Calculated properties

When Na1 S2 Tm1 in R-3m, rhombohedral is calculated with r²SCAN, the root-mean-square displacement of Na along one axis at 298 K is 0.127 Å, the root-mean-square displacement of Tm along one axis at 298 K is 0.083 Å and the root-mean-square displacement of S along one axis at 298 K is 0.087 Å.

We ran r²SCAN on ordered Sn₀.₇₅Ge₀.₂₅ in P-4m2, tetragonal and found that its root-mean-square displacement of Sn along one axis at 298 K is 0.110 Å and its root-mean-square displacement of Ge along one axis at 298 K is 0.108 Å.

We ran r²SCAN on ZnRhF7 in Imma and found that its root-mean-square displacement of Zn along one axis at 298 K is 0.117 Å, its root-mean-square displacement of Rh along one axis at 298 K is 0.122 Å and its root-mean-square displacement of F along one axis at 298 K is 0.165 Å.

When BP in R-3m is calculated with r²SCAN, the root-mean-square displacement of B along one axis at 298 K is 0.061 Å and the root-mean-square displacement of P along one axis at 298 K is 0.053 Å.

We ran r²SCAN on As1 Ba1 Ga1 O1 in P6₃mc, hexagonal and found that its root-mean-square displacement of Ba along one axis at 298 K is 0.099 Å, its root-mean-square displacement of Ga along one axis at 298 K is 0.094 Å, its root-mean-square displacement of As along one axis at 298 K is 0.091 Å and its root-mean-square displacement of O along one axis at 298 K is 0.103 Å.

When Ba1 Ga3 La1 O7 in Cmm2, orthorhombic is calculated with r²SCAN, the root-mean-square displacement of Ba along one axis at 298 K is 0.088 Å, the root-mean-square displacement of La along one axis at 298 K is 0.085 Å, the root-mean-square displacement of Ga along one axis at 298 K is 0.075 Å and the root-mean-square displacement of O along one axis at 298 K is 0.100 Å.

When O4 Pt1 Zn2 in Imma, orthorhombic is calculated with r²SCAN, the root-mean-square displacement of Zn along one axis at 298 K is 0.079 Å, the root-mean-square displacement of Pt along one axis at 298 K is 0.054 Å and the root-mean-square displacement of O along one axis at 298 K is 0.074 Å.

When Mn1 O8 Sb1 Ti2 in Cmmm, orthorhombic is calculated with r2SCAN+U, the root-mean-square displacement of Mn along one axis at 298 K is 0.060 Å, the root-mean-square displacement of Ti along one axis at 298 K is 0.069 Å, the root-mean-square displacement of Sb along one axis at 298 K is 0.054 Å and the root-mean-square displacement of O along one axis at 298 K is 0.075 Å.

When Ba3 Lu4 O9 in R32, rhombohedral is calculated with r²SCAN, the root-mean-square displacement of Ba along one axis at 298 K is 0.132 Å, the root-mean-square displacement of Lu along one axis at 298 K is 0.066 Å and the root-mean-square displacement of O along one axis at 298 K is 0.115 Å.

When Cl8 Cr1 Li5 in Cmmm, orthorhombic is calculated with r2SCAN+U, the root-mean-square displacement of Li along one axis at 298 K is 0.167 Å, the root-mean-square displacement of Cr along one axis at 298 K is 0.102 Å and the root-mean-square displacement of Cl along one axis at 298 K is 0.123 Å.

We ran r²SCAN on B2 ErCd and found that its root-mean-square displacement of Er along one axis at 298 K is 0.102 Å and its root-mean-square displacement of Cd along one axis at 298 K is 0.119 Å.

When Sr3CaIr2O9 in P21/c is calculated with r²SCAN, the root-mean-square displacement of Sr along one axis at 298 K is 0.090 Å, the root-mean-square displacement of Ca along one axis at 298 K is 0.068 Å, the root-mean-square displacement of Ir along one axis at 298 K is 0.055 Å and the root-mean-square displacement of O along one axis at 298 K is 0.091 Å.

We ran r²SCAN on O6 S1 Y2 in C2/c, monoclinic and found that its root-mean-square displacement of Y along one axis at 298 K is 0.071 Å, its root-mean-square displacement of S along one axis at 298 K is 0.070 Å and its root-mean-square displacement of O along one axis at 298 K is 0.090 Å.

We ran r2SCAN+rVV10 on Sc1 Se3 Si1 in R-3, rhombohedral and found that its root-mean-square displacement of Sc along one axis at 298 K is 0.103 Å, its root-mean-square displacement of Si along one axis at 298 K is 0.097 Å and its root-mean-square displacement of Se along one axis at 298 K is 0.101 Å.

We ran r²SCAN on La2 O4 Pd1 in P4/ncc, tetragonal and found that its root-mean-square displacement of La along one axis at 298 K is 0.079 Å, its root-mean-square displacement of Pd along one axis at 298 K is 0.079 Å and its root-mean-square displacement of O along one axis at 298 K is 0.092 Å.

When Cd1 Se1 in P6₃/m, hexagonal is calculated with r2SCAN+rVV10, the root-mean-square displacement of Cd along one axis at 298 K is 0.199 Å and the root-mean-square displacement of Se along one axis at 298 K is 0.184 Å.

We ran r²SCAN on O13 P3 Rh1 Si2 in P321, trigonal and found that its root-mean-square displacement of Rh along one axis at 298 K is 0.072 Å, its root-mean-square displacement of Si along one axis at 298 K is 0.075 Å, its root-mean-square displacement of P along one axis at 298 K is 0.076 Å and its root-mean-square displacement of O along one axis at 298 K is 0.108 Å.

We ran r²SCAN on B4 Ba5 F2 O12 Zn2 in C2/c, monoclinic and found that its root-mean-square displacement of Ba along one axis at 298 K is 0.097 Å, its root-mean-square displacement of Zn along one axis at 298 K is 0.096 Å, its root-mean-square displacement of B along one axis at 298 K is 0.092 Å, its root-mean-square displacement of O along one axis at 298 K is 0.115 Å and its root-mean-square displacement of F along one axis at 298 K is 0.119 Å.

When SrAl4O7 in Pmn21 is calculated with r²SCAN, the root-mean-square displacement of Sr along one axis at 298 K is 0.131 Å, the root-mean-square displacement of Al along one axis at 298 K is 0.078 Å and the root-mean-square displacement of O along one axis at 298 K is 0.100 Å.

We ran r²SCAN on Ag3 Er3 Ga8 in Immm, orthorhombic and found that its root-mean-square displacement of Er along one axis at 298 K is 0.087 Å, its root-mean-square displacement of Ag along one axis at 298 K is 0.103 Å and its root-mean-square displacement of Ga along one axis at 298 K is 0.093 Å.